DFT results

With r2SCAN+U, we obtain for Na2NpCl5 (Cmcm) a number of 6d electrons per neptunium atom in filled states of 1.6, a number of 5f electrons per neptunium atom in filled states of 4.2, an occupied Np 5f band center relative to the valence band maximum of -0.27 eV, a number of 3p electrons per chlorine atom in filled states of 5.5 and an occupied Cl 3p band center relative to the valence band maximum of -2.96 eV.

With r2SCAN, we obtain for Zn₄AgLa₅ (P4/mmm) a number of 5d electrons per lanthanum atom in filled states of 2.6, a DOS-weighted average of E − EF over occupied La 5d states of -1.55 eV, a number of 4f electrons per lanthanum atom in filled states of 0.2, a DOS-weighted average of E − EF over occupied La 4f states of -1.02 eV, a number of 4d electrons per silver atom in filled states of 9.7 and a DOS-weighted average of E − EF over occupied Ag 4d states of -5.04 eV.

With r2SCAN, we obtain for La6PtAg (I4/mmm) a number of 5d electrons per lanthanum atom in filled states of 2.2, a DOS-weighted average of E − EF over occupied La 5d states of -1.24 eV, a number of 4f electrons per lanthanum atom in filled states of 0.1, a DOS-weighted average of E − EF over occupied La 4f states of -1.09 eV, a number of 5d electrons per platinum atom in filled states of 8.9 and a DOS-weighted average of E − EF over occupied Pt 5d states of -3.20 eV.

Calculations on HfI₃ (P6₃/mcm) with r2SCAN+rVV10 yield a number of 5d electrons per hafnium atom in filled states of 2.9, a number of 5p electrons per iodine atom in filled states of 5.2 and a DOS-weighted average of E − EF over occupied I 5p states of -4.45 eV.

Calculations on SiTeSe (C2/m) with r2SCAN+rVV10 yield a number of 3p electrons per silicon atom in filled states of 2.5, a number of 5s electrons per tellurium atom in filled states of 1.9, a DOS-weighted average of E − EF over occupied Te 5s states of -10.99 eV, a number of 5p electrons per tellurium atom in filled states of 4.1, a DOS-weighted average of E − EF over occupied Te 5p states of -2.44 eV and a number of 4p electrons per selenium atom in filled states of 4.4.

With r2SCAN, we obtain for La4Ru2Pt (Cc) a number of 5d electrons per platinum atom in filled states of 9.0 and a DOS-weighted average of E − EF over occupied Pt 5d states of -3.31 eV.

With r2SCAN, we obtain for Sc₄C₂SbSe (P6̄m2) a number of 5p electrons per antimony atom in filled states of 3.7, a DOS-weighted average of E − EF over occupied Sb 5p states of -2.99 eV, a number of 4p electrons per selenium atom in filled states of 4.7 and a DOS-weighted average of E − EF over occupied Se 4p states of -3.80 eV.

With r2SCAN, we obtain for GaNb₄C₂ (Cmcm) a number of 2p electrons per carbon atom in filled states of 3.2 and a DOS-weighted average of E − EF over occupied C 2p states of -4.36 eV.

With r2SCAN, we obtain for Rh₆SrB₄ (P6/mmm) a number of 4d electrons per rhodium atom in filled states of 8.2, a DOS-weighted average of E − EF over occupied Rh 4d states of -2.55 eV, a number of 2p electrons per boron atom in filled states of 2.3 and a DOS-weighted average of E − EF over occupied B 2p states of -3.92 eV.

With r2SCAN+rVV10, we obtain for SnIn₄Se₇ (Pmn2₁) a number of 5s electrons per indium atom in filled states of 1.0, an occupied In 5s band center relative to the valence band maximum of -5.98 eV, a number of 5p electrons per indium atom in filled states of 1.6, a number of 5s electrons per tin atom in filled states of 1.9, an occupied Sn 5s band center relative to the valence band maximum of -5.48 eV and a number of 5p electrons per tin atom in filled states of 1.7.

With r2SCAN, we obtain for Y₅Lu₁₁O₂₄ (C2) a number of 2p electrons per oxygen atom in filled states of 4.9 and an occupied O 2p band center relative to the valence band maximum of -1.89 eV.

With r2SCAN+rVV10, we obtain for C₆H₈Ag₂N₄O₆S (P1̄) a number of 4d electrons per silver atom in filled states of 9.9, an occupied Ag 4d band center relative to the valence band maximum of -1.83 eV, a number of 2p electrons per carbon atom in filled states of 2.4, an occupied C 2p band center relative to the valence band maximum of -6.28 eV, a number of 2p electrons per oxygen atom in filled states of 5.0 and an occupied O 2p band center relative to the valence band maximum of -3.66 eV.

Calculations on Co₂Se (Cmcm) with r2SCAN+rVV10 yield a number of 3d electrons per cobalt atom in filled states of 7.7, a DOS-weighted average of E − EF over occupied Co 3d states of -2.54 eV, a number of 4p electrons per selenium atom in filled states of 4.5 and a DOS-weighted average of E − EF over occupied Se 4p states of -3.78 eV.

With r2SCAN, we obtain for KNO₃-IV a number of 3p electrons per potassium atom in filled states of 6.0, an occupied K 3p band center relative to the valence band maximum of -11.41 eV, a number of 2p electrons per nitrogen atom in filled states of 1.8, an occupied N 2p band center relative to the valence band maximum of -7.61 eV, a number of 2p electrons per oxygen atom in filled states of 4.5 and an occupied O 2p band center relative to the valence band maximum of -2.97 eV.

Calculations on MoCsHP₂O₉ (P2₁/c) with r2SCAN yield a number of 3p electrons per phosphorus atom in filled states of 1.1, an occupied P 3p band center relative to the valence band maximum of -5.19 eV, a number of 2p electrons per oxygen atom in filled states of 4.9 and an occupied O 2p band center relative to the valence band maximum of -2.54 eV.

With r2SCAN, we obtain for Al₅Ga₈Zn (I4̄) a number of 3d electrons per zinc atom in filled states of 10, a DOS-weighted average of E − EF over occupied Zn 3d states of -7.71 eV, a number of 4s electrons per gallium atom in filled states of 1.2, a DOS-weighted average of E − EF over occupied Ga 4s states of -6.09 eV, a number of 4p electrons per gallium atom in filled states of 2.1 and a DOS-weighted average of E − EF over occupied Ga 4p states of -4.12 eV.

With r2SCAN, we obtain for InRh₅Sc₂ (Pbam) a number of 3d electrons per scandium atom in filled states of 1.8, a DOS-weighted average of E − EF over occupied Sc 3d states of -2.35 eV, a number of 4d electrons per rhodium atom in filled states of 8.3, a DOS-weighted average of E − EF over occupied Rh 4d states of -2.29 eV, a number of 5s electrons per indium atom in filled states of 1.1 and a DOS-weighted average of E − EF over occupied In 5s states of -6.44 eV.

With r2SCAN, we obtain for Ni₁₄WGe (P4/mmm) a number of 4p electrons per germanium atom in filled states of 3.2 and a DOS-weighted average of E − EF over occupied Ge 4p states of -5.11 eV.

Calculations on Nb₂K₄S₁₁ (Pca2₁) with r2SCAN+rVV10 yield a number of 3p electrons per potassium atom in filled states of 6.0, an occupied K 3p band center relative to the valence band maximum of -13.28 eV, a number of 4d electrons per niobium atom in filled states of 3.9, a number of 3p electrons per sulfur atom in filled states of 4.5 and an occupied S 3p band center relative to the valence band maximum of -2.69 eV.

Calculations on AlAuLa₂Se₅ (Cmc2₁) with r2SCAN+rVV10 yield a number of 4p electrons per selenium atom in filled states of 4.6 and an occupied Se 4p band center relative to the valence band maximum of -2.58 eV.

Calculations on HgAsBr (P2₁/m) with r2SCAN+rVV10 yield a number of 4p electrons per bromine atom in filled states of 5.6 and an occupied Br 4p band center relative to the valence band maximum of -2.82 eV.

With r2SCAN, we obtain for V₂TiSi₆ (C222) a number of 3d electrons per titanium atom in filled states of 3.3, a DOS-weighted average of E − EF over occupied Ti 3d states of -2.16 eV, a number of 3d electrons per vanadium atom in filled states of 4.2, a DOS-weighted average of E − EF over occupied V 3d states of -2.00 eV, a number of 3p electrons per silicon atom in filled states of 2.8 and a DOS-weighted average of E − EF over occupied Si 3p states of -4.51 eV.

Calculations on La6Si2AsTe3 (C2/m) with r2SCAN+rVV10 yield a number of 5d electrons per lanthanum atom in filled states of 2.0, a number of 4f electrons per lanthanum atom in filled states of 0.2, a DOS-weighted average of E − EF over occupied La 4f states of -1.83 eV, a number of 3p electrons per silicon atom in filled states of 3.1, a DOS-weighted average of E − EF over occupied Si 3p states of -1.19 eV and a number of 4s electrons per arsenic atom in filled states of 1.5.

With r2SCAN+rVV10, we obtain for C₁₁H₆Fe₃N₂O₈S₂ (P1̄) a number of 2p electrons per nitrogen atom in filled states of 3.8, an occupied N 2p band center relative to the valence band maximum of -5.70 eV, a number of 1s electrons per hydrogen atom in filled states of 0.6, an occupied H 1s band center relative to the valence band maximum of -6.48 eV, a number of 3p electrons per sulfur atom in filled states of 4.5 and an occupied S 3p band center relative to the valence band maximum of -2.47 eV.